Task: estimate the r2SCAN meta-GGA result for IrBiSb in #14.
Answer: volume of the unit cell 284.9 Å³, number of atoms in the cell 12 and volume per atom 23.74 Å³

Q: What does r2SCAN+rVV10 give for K2MgGeSe4 in #121?
A: The unit cell volume is 421.9 Å³ and the number of formula units Z is 2.

Task: estimate the BEEF-vdW result for ScCa2TaO6 in Fm-3m.
Answer: volume of the conventional unit cell (40 atoms) 530.8 Å³

Q: What does r2SCAN meta-GGA give for Rb2PmTbO4 in #10?
A: The unit cell volume (8 atoms) is 143.2 Å³.